Computed values

| compound | space group | method | switching energy barrier ΔE (upper limit) [meV atom⁻¹] | polar double-well depth (upper bound) [meV atom⁻¹] | ideal polarisation reversal field (upper limit) [MV/cm] | energy difference ΔE (non-polar reference minus polar structure) [meV atom⁻¹] |
|---|---|---|---|---|---|---|
| tetragonal AlSbO4 | I4_1md, no. 109 | r2SCAN | 343 | 244 | 133 | 244 |
| monoclinic lanthanum gadolinium oxide La13Gd3O24 | C2, no. 5 | r2SCAN | 121 | 121 | 42.0 | 121 |
| monoclinic Mg2Si5N8 | Cc, no. 9 | r2SCAN | 302 | 292 | 134 | 292 |